- intermetallic MoNi6Pt (Fmmm, #69): r²SCAN formation energy relative to the convex hull 91 meV per atom, E_coh 4.91 eV/atom, density of states at the Fermi level 0.85 per eV per atom, γ_bare 16.00 mJ/(mol K²), crystallographic density Dx 11.44 g/cm^3, heat of formation with spin-orbit effects included -0.007 eV/atom
- intermetallic Ca3Ag2Zn7 (R-3m, #166): r²SCAN formation energy relative to the convex hull 17 meV per atom, E_coh 2.12 eV/atom, density of states at the Fermi level 0.42 per eV per atom, γ_bare 11.9 mJ/(mol K²), crystallographic density Dx 5.80 g/cm^3